First-principles data

compound, space group, system, theory, remark, result
cubic SbSe3Tl3, "P2_13, No. 198", Sb-121 Mossbauer data, r2SCAN+rVV10, -, Sb Mössbauer isomer shift with respect to InSb -3.67 mm/s; Sb quadrupole interaction eQV_zz 8.50 mm/s; Sb-site V_zz -19.4 ×10²¹ V/m²; η of the EFG at Sb 0.00
spinel MgO4V2, "Fd-3m, No. 227", -, DFT-PBEsol, not the ground state, density of states within about 0.4 eV of the Fermi energy 0.649 states/eV per atom; spin polarization P close to the Fermi level 72.56 %; G_Hill 49.07 GPa; Young's modulus (Voigt–Reuss–Hill average) 134.6 GPa; single-crystal elastic constant C11 212.8 GPa; single-crystal elastic constant C12 156.1 GPa
F-43m InP(110) on Fm-3m Rb2Te(110), -, -, r2SCAN+rVV10 with HSE06 band edges, -, ΔE_v (InP relative to Rb2Te) 0.43 eV; ΔE_c (InP relative to Rb2Te) -0.71 eV
K2CuCl2F2, Cmce, -, r2SCAN+U, -, calculated band-gap energy 2.39 eV